Simulation summary

At the r2SCAN, for the best-conducting or the mean polarisation level, Y3Th12P16 (space group Im-3m) shows a lowest plasmon energy for the most conductive or the average polarisation of 1.37 eV.
According to r2SCAN+rVV10, for the best-conducting or the mean polarisation, KBaPo$_{3}$ (space group Cmcm) (remark: above a zero of ε1 at 4.10 eV that is too damped to count) has a lowest plasmon energy for the most conductive or the average polarisation of 10.90 eV.
According to PBEsol, for the best-conducting or the mean polarisation, ScCoNiSi$_{2}$ (space group I-4m2) (wavelength: 633, thickness: 10) (remark: above a zero of ε1 at 1.82 eV that is too damped to count) has a lowest plasmon energy for the most conductive or the average polarisation of 18.65 eV.
According to r2SCAN, for the best-conducting or the mean polarisation, Ca$_{2}$AuIn (space group Fm-3m) has a lowest plasmon energy for the most conductive or the average polarisation of 10.93 eV.
At the r2SCAN, for the best-conducting or the mean polarisation level, LuPtSi (space group Pnma) shows a lowest plasmon energy for the most conductive or the average polarisation of 17.24 eV.
According to PBE, for the best-conducting or the mean polarisation, ordered PtIn$_{0.5}$Al$_{0.5}$ (space group I4/mcm) (wavelength: 633, thickness: 10) has a lowest plasmon energy for the most conductive or the average polarisation of 16.18 eV.
At the r2SCAN+rVV10, for the best-conducting or the mean polarisation level, α-Ta5Si3 (space group I4/mcm) (remark: above a zero of ε1 at 1.79 eV that is too damped to count) shows a lowest plasmon energy for the most conductive or the average polarisation of 21.50 eV.
According to PBE, for the best-conducting or the mean polarisation, LuY$_{2}$C$_{6}$ (space group I4/mmm) (wavelength: 633, thickness: 10) has a lowest plasmon energy for the most conductive or the average polarisation of 3.15 eV.
At the PBEsol, for the best-conducting or the mean polarisation level, Sr2Mg14Ga3 (space group R-3m) (wavelength: 350, thickness: 10) shows a lowest plasmon energy for the most conductive or the average polarisation of 10.90 eV.
According to r2SCAN, for the best-conducting or the mean polarisation, MgIrSb (space group F-43m) has a lowest plasmon energy for the most conductive or the average polarisation of 3.36 eV.
At the r2SCAN+rVV10, for the best-conducting or the mean polarisation level, YCBr (space group C2/m) shows a lowest plasmon energy for the most conductive or the average polarisation of 2.44 eV.
According to r2SCAN+rVV10, for the best-conducting or the mean polarisation, Li$_{4}$AgI (space group R-3m) has a lowest plasmon energy for the most conductive or the average polarisation of 3.22 eV.
At the r2SCAN, for the best-conducting or the mean polarisation level, Mg$_{2}$In (space group I4$_{1}$/amd) shows a lowest plasmon energy for the most conductive or the average polarisation of 11.59 eV.
According to r2SCAN, for the best-conducting or the mean polarisation, ordered Na$_{0.5}$Li$_{2.5}$Sn$_{2}$ (space group R3m) (remark: above a zero of ε1 at 0.32 eV that is too damped to count) has a lowest plasmon energy for the most conductive or the average polarisation of 12.07 eV.
According to r2SCAN+rVV10, for the best-conducting or the mean polarisation, YCI (space group C2/m) has a lowest plasmon energy for the most conductive or the average polarisation of 2.29 eV.
According to r2SCAN, for the best-conducting or the mean polarisation, ScPt (space group Cmcm) has a lowest plasmon energy for the most conductive or the average polarisation of 11.61 eV.
According to r2SCAN, for the best-conducting or the mean polarisation, Pd2B (space group P-3m1) has a lowest plasmon energy for the most conductive or the average polarisation of 10.49 eV.
At the r2SCAN, for the best-conducting or the mean polarisation level, ZrCu$_{2}$Cd (space group Fm-3m) shows a lowest plasmon energy for the most conductive or the average polarisation of 12.66 eV.
At the r2SCAN, for the best-conducting or the mean polarisation level, Li$_{2}$Au (space group Fm-3m) shows a lowest plasmon energy for the most conductive or the average polarisation of 2.90 eV.
At the PBEsol, for the best-conducting or the mean polarisation level, Cs7AuC58 (space group P2/m) (wavelength: 633, thickness: 10) shows a lowest plasmon energy for the most conductive or the average polarisation of 1.86 eV.
According to r2SCAN+rVV10, for the best-conducting or the mean polarisation, YMgS$_{2}$ (space group R-3m) has a lowest plasmon energy for the most conductive or the average polarisation of 2.09 eV.
According to r2SCAN+rVV10, for the best-conducting or the mean polarisation, BaSrPt$_{2}$P$_{2}$ (space group P-3m1) (wavelength: 544, thickness: 10) has a lowest plasmon energy for the most conductive or the average polarisation of 3.23 eV.
At the r2SCAN+rVV10, for the best-conducting or the mean polarisation level, Pd$_{2}$Te$_{4}$Se$_{3}$ (space group P3m1) (remark: above a zero of ε1 at 0.24 eV that is too damped to count) shows a lowest plasmon energy for the most conductive or the average polarisation of 19.19 eV.
At the PBEsol, for the best-conducting or the mean polarisation level, Ca$_{2}$Al$_{3}$Si (space group R-3m) (wavelength: 633, thickness: 10) shows a lowest plasmon energy for the most conductive or the average polarisation of 13.44 eV.